MoO(PO4) [P4/n], at 600 K
functional: r2SCAN+U+rVV10
median mean free path Λ of thermal energy carriers: 19 nm
median heat-carrier speed: 3.2 km s⁻¹
median τ of heat-carrying phonons: 5.8 ps

Sr2ZnAs2 [Ibam, orthorhombic], at 300 K
functional: r2SCAN+rVV10
median mean free path Λ of thermal energy carriers: 20 nm
median heat-carrier speed: 2.1 km s⁻¹
median τ of heat-carrying phonons: 8.2 ps

NbCl4 [C2/m, monoclinic], at 600 K
functional: r2SCAN+rVV10
median mean free path Λ of thermal energy carriers: 5.2 nm
median heat-carrier speed: 2.3 km s⁻¹
median τ of heat-carrying phonons: 1.9 ps

Sn3S4 [C2/m, monoclinic], at 300 K
functional: r2SCAN+rVV10
median mean free path Λ of thermal energy carriers: 6.4 nm
median heat-carrier speed: 1.9 km s⁻¹
median τ of heat-carrying phonons: 3.7 ps

YSc2N3 [P-3m1, trigonal], at 600 K
functional: r²SCAN
median mean free path Λ of thermal energy carriers: 15 nm
median heat-carrier speed: 4.4 km s⁻¹
median τ of heat-carrying phonons: 3.7 ps

Ba2InSbO [P2_1/m, monoclinic], at 300 K
functional: r2SCAN+rVV10
median mean free path Λ of thermal energy carriers: 24 nm
median heat-carrier speed: 1.7 km s⁻¹
median τ of heat-carrying phonons: 14 ps

AgAlTeS [Cc, monoclinic], at 300 K
functional: r2SCAN+rVV10
median mean free path Λ of thermal energy carriers: 19 nm
median heat-carrier speed: 1.7 km s⁻¹
median τ of heat-carrying phonons: 12 ps

ZnBe3Se4 [P-43m, cubic], at 600 K
functional: r²SCAN
median mean free path Λ of thermal energy carriers: 66 nm
median heat-carrier speed: 2.7 km s⁻¹
median τ of heat-carrying phonons: 19 ps

CuSc2B4O10 [P2_1/c, monoclinic], at 600 K
functional: r²SCAN
median mean free path Λ of thermal energy carriers: 13 nm
median heat-carrier speed: 4.3 km s⁻¹
median τ of heat-carrying phonons: 3.0 ps

RhSF [P3m1, trigonal], at 600 K
functional: r2SCAN+rVV10
median mean free path Λ of thermal energy carriers: 27 nm
median heat-carrier speed: 3.3 km s⁻¹
median τ of heat-carrying phonons: 6.9 ps

β-GaO(OH) [Pmn2_1, orthorhombic], at 600 K
functional: r²SCAN
median mean free path Λ of thermal energy carriers: 11 nm
median heat-carrier speed: 3.8 km s⁻¹
median τ of heat-carrying phonons: 2.6 ps

BaAl2Se4 [Cccm, orthorhombic], at 600 K
functional: r2SCAN+rVV10
median mean free path Λ of thermal energy carriers: 9.2 nm
median heat-carrier speed: 1.8 km s⁻¹
median τ of heat-carrying phonons: 5.2 ps